[r2SCAN] La2Ir2In3 [C2/m]: conventional cell volume (14 atoms) = 329.0 Å³, volume per atom = 23.50 Å³
[r2SCAN] Nb6AuIn [Pm-3]: unit cell volume (Z = 1) = 145.4 Å³, volume per atom = 18.18 Å³
[PET-OMAD-S+D3(BJ) (machine-learned potential)] rutile titanium dioxide [P42/mnm]: unit-cell volume = 60.94 Å³, number of formula units Z = 2
[PET-OMAD-S (machine-learned potential)] CdHgZnTe3 [P3m1]: unit cell volume (6 atoms) = 193.5 Å³
[PBEsol] WMoO6 [Amm2]: cell volume V = 223.8 Å³, number of formula units Z = 2
[PBE] NbMoS3 [P21/m]: unit-cell volume = 173.3 Å³, number of atoms in the cell = 10, volume per atom = 17.33 Å³
[SevenNet-l3i5 (machine-learned potential)] Al2B4PAs5 [Cm]: cell volume (Z = 2) = 387.7 Å³
[r2SCAN+rVV10] NaNdS2 [R-3m]: cell volume V (hexagonal axes, 12 atoms) = 287.8 Å³
[r2SCAN] Ra2IrH4 [I4/mmm]: unit cell volume (Z = 2) = 274.7 Å³
[r2SCAN+U] Mn2InTaO6 [R3]: unit cell volume (hexagonal axes, Z = 3) = 361.2 Å³, volume per atom = 12.04 Å³
[PBEsol] Sc2PbSnO6 [R-3]: cell volume V (hexagonal axes, Z = 3) = 422.7 Å³
[MS2] Cu [Fm-3m]: cell volume V (4 atoms) = 45.12 Å³, volume per atom = 11.28 Å³
[PBE] Mn4Ga6Al7Ge4 [F-43m]: volume of the conventional unit cell (Z = 4) = 1338 Å³
[PBE0] Ti3SnO8 [Cmmm]: conventional cell volume = 257.3 Å³, number of atoms in the cell = 24, volume per atom = 10.72 Å³
[r2SCAN] YCu [Cmcm]: cell volume = 172.3 Å³, number of atoms in the cell = 8
[LDA] lithium azide [R-3m]: volume of the unit cell (hexagonal axes, Z = 3) = 121.1 Å³
[SevenNet-0 (machine-learned potential)] SiGeO4 [Pnc2]: cell volume = 103.8 Å³, number of formula units Z = 2
[r2SCAN+rVV10] KPbBiSe3 [P21/m]: unit cell volume (Z = 2) = 357.6 Å³
[PBEsol] ZnZrPd2 [P63/mmc]: unit cell volume = 132.7 Å³, number of formula units Z = 2
[r2SCAN] K2RbPS4 [I-42m]: cell volume (Z = 2) = 500.8 Å³, volume per atom = 31.30 Å³
[r2SCAN+D4] Mg2Hg4Se5S [Cm]: cell volume V (Z = 2) = 658.7 Å³, volume per atom = 27.44 Å³
[PBEsol] BeCdSe2 [Pna21]: volume of the unit cell (Z = 4) = 347.1 Å³
[OFR2] SrLaPd2Sb2 [P-3m1]: unit-cell volume = 154.6 Å³, number of formula units Z = 1
[PBEsol] TiW2 [Fmmm]: volume of the conventional unit cell = 188.2 Å³, number of atoms in the cell = 12
[PBEsol] Na2TaNbO6 [R3]: unit cell volume (hexagonal axes) = 356.7 Å³, number of formula units Z = 3
[HISS] MnZnGa [P4/nmm] (remark: doubtful): unit cell volume = 101.7 Å³, number of formula units Z = 2, volume per atom = 16.95 Å³
[r2SCAN] V9Te8 [Pm]: cell volume V = 394.4 Å³, number of formula units Z = 1, volume per atom = 23.20 Å³
[GFN1-xTB (tight binding)] beryllium selenide [P4/nmm] (remark: doubtful: it relaxed to a cell whose proportions differ from the given one's by over 8%): unit cell volume (Z = 2) = 77.20 Å³
[r2SCAN] Ca2La2CuTi3O12 [P4/mmm]: unit-cell volume (Z = 1) = 246.4 Å³
[r2SCAN] LaMn2P2 [I4/mmm]: cell volume V = 185.4 Å³, number of formula units Z = 2
[PET-OMat-S (machine-learned potential)] TiCoIrAl [Pmmm]: conventional cell volume = 54.65 Å³, number of formula units Z = 1, volume per atom = 13.66 Å³
[PBEsol+D3] Cs2PbF2Br4 [I4/mmm]: unit cell volume = 574.0 Å³, number of atoms in the cell = 18